Crystal	Space group	Method	Result
Mn$_{2}$PtVO$_{6}$	R3	r²SCAN+rVV10	volume of the unit cell (hexagonal axes, 30 atoms) 321.9 Å³
Hf$_{3}$NbAl$_{2}$C$_{2}$	P3m1	r2SCAN	unit cell volume 127.8 Å³; number of formula units Z 1
C$_{10}$H$_{16}$N$_{4}$O$_{4}$	P2$_{1}$/c	HSE06+D3(BJ)	unit cell volume (Z = 2) 628.5 Å³
Pd$_{3}$Nb$_{2}$S$_{8}$	Pbam	PET-OMat-S+D3(BJ) (machine-learned potential)	unit cell volume (Z = 2) 499.2 Å³
Fe2Ge8As3P5	P1	r2SCAN	unit-cell volume 325.6 Å³; number of atoms in the cell 18; volume per atom 18.09 Å³
Ni3Pt7B	Cmcm	r2SCAN	volume of the unit cell (Z = 4) 600.6 Å³
Y$_{2}$Zr$_{2}$Se$_{7}$	C2/m	r2SCAN	cell volume V (Z = 2) 713.4 Å³
BaMgBi$_{2}$	I4/mmm	LDA	unit cell volume 511.7 Å³; number of formula units Z 4; volume per atom 31.98 Å³